Simulation summary

monoclinic Cl4F2K2Pa in C2/m by r2SCAN+rVV10 => modulus of the chlorine nuclear quadrupole coupling e²Qq/h 6.44 MHz, highest Cl NQR frequency 3.60 MHz, principal EFG component Vzz at the F site 1.58 ×10²¹ V/m², F-site field-gradient asymmetry parameter 0.55
monoclinic CsF2NO4S2 in P2_1/c by DFT (r2SCAN) => modulus of the nitrogen nuclear quadrupole coupling e²Qq/h 4.49 MHz, highest N NQR frequency 4.04 MHz
Ba2EuI6 in P-62m by r2SCAN+rVV10 => modulus of the europium nuclear quadrupole coupling e²Qq/h 141 MHz, highest Eu NQR frequency 42.3 MHz
tetragonal Ag2AlHf2InPd2 in P-4m2 by DFT (r2SCAN) => modulus of the aluminum nuclear quadrupole coupling e²Qq/h 1.52 MHz, highest Al NQR frequency 0.457 MHz
SrTaSbO6 in P-31c by DFT (r2SCAN) => modulus of the tantalum nuclear quadrupole coupling e²Qq/h 856 MHz, highest Ta NQR frequency 183 MHz, principal EFG component Vzz at the Sb site 1.17 ×10²¹ V/m², Sb-site field-gradient asymmetry parameter 0.00, modulus of the antimony nuclear quadrupole coupling e²Qq/h 15.3 MHz, highest Sb NQR frequency 4.59 MHz
La2CuBi4 in P-4m2 by r2SCAN+rVV10 => modulus of the copper nuclear quadrupole coupling e²Qq/h 5.26 MHz, highest Cu NQR frequency 2.63 MHz
Ca5PdGa2 in I4/mcm by DFT (r2SCAN) => modulus of the gallium nuclear quadrupole coupling e²Qq/h 24.9 MHz, highest Ga NQR frequency 12.5 MHz
tetragonal Y-Sc-Zn compound Y3ScZn2 in P4/mmm by DFT (r2SCAN) => modulus of the zinc nuclear quadrupole coupling e²Qq/h 2.01 MHz, highest Zn NQR frequency 0.602 MHz
monoclinic cesium gallium aluminum selenide Cs2GaAlSe4 in C2 by r2SCAN+rVV10 => modulus of the aluminum nuclear quadrupole coupling e²Qq/h 0.792 MHz, highest Al NQR frequency 0.238 MHz
orthorhombic Sc-Zr-Pt compound ScZrPt2 in Amm2 by DFT (r2SCAN) => modulus of the zirconium nuclear quadrupole coupling e²Qq/h 1.91 MHz, highest Zr NQR frequency 0.563 MHz
tetragonal AsHSrZn in P4/nmm by DFT (r2SCAN) => modulus of the zinc nuclear quadrupole coupling e²Qq/h 2.45 MHz, highest Zn NQR frequency 0.734 MHz, principal EFG component Vzz at the As site 0.43 ×10²¹ V/m², As-site field-gradient asymmetry parameter 0.00, modulus of the arsenic nuclear quadrupole coupling e²Qq/h 3.21 MHz, highest As NQR frequency 1.60 MHz
orthorhombic Cl4FO2U2 in Cmmm by r2SCAN+U => modulus of the chlorine nuclear quadrupole coupling e²Qq/h 12.3 MHz, highest Cl NQR frequency 6.42 MHz, principal EFG component Vzz at the F site 7.31 ×10²¹ V/m², F-site field-gradient asymmetry parameter 0.09
hexagonal manganese nickel nitride Mn2NiN in P6_3/mmc by DFT (r2SCAN) => modulus of the nickel nuclear quadrupole coupling e²Qq/h 11.9 MHz, highest Ni NQR frequency 6.78 MHz, principal EFG component Vzz at the N site -1.12 ×10²¹ V/m², N-site field-gradient asymmetry parameter 0.35, modulus of the nitrogen nuclear quadrupole coupling e²Qq/h 0.552 MHz, highest N NQR frequency 0.462 MHz
monoclinic CsCuHfSeTe2 in P2_1/m by r2SCAN+rVV10 => modulus of the copper nuclear quadrupole coupling e²Qq/h 10.5 MHz, highest Cu NQR frequency 5.28 MHz, principal EFG component Vzz at the Hf site -9.42 ×10²¹ V/m², Hf-site field-gradient asymmetry parameter 0.27, modulus of the hafnium nuclear quadrupole coupling e²Qq/h 768 MHz, highest Hf NQR frequency 163 MHz
tetragonal Ru-Pd compound RuPd4 in I4/m by DFT (r2SCAN) => modulus of the palladium nuclear quadrupole coupling e²Qq/h 44.2 MHz, highest Pd NQR frequency 12.2 MHz
ScCoNi in Imma by DFT (r2SCAN) => modulus of the cobalt nuclear quadrupole coupling e²Qq/h 30.4 MHz, highest Co NQR frequency 6.14 MHz, principal EFG component Vzz at the Ni site -3.47 ×10²¹ V/m², Ni-site field-gradient asymmetry parameter 0.03, modulus of the nickel nuclear quadrupole coupling e²Qq/h 13.6 MHz, highest Ni NQR frequency 6.79 MHz